{"formula": "CuBSe2", "sg": "C2/m", "case": "at 600 K", "xc": "r2SCAN", "median vg of heat-carrying phonons along the direction of lowest κ [km/s]": 1.2}